Q: What does DFT (LDA) give for Co₃Ge₂S₂ [R3̄m]?
A: The cell volume V (hexagonal axes, Z = 3) is 271.4 Å³.

Task: estimate the r²SCAN+rVV10 result for Au2Sc3F15 [Cmmm].
Answer: cell volume V (80 atoms) 1231 Å³ and volume per atom 15.39 Å³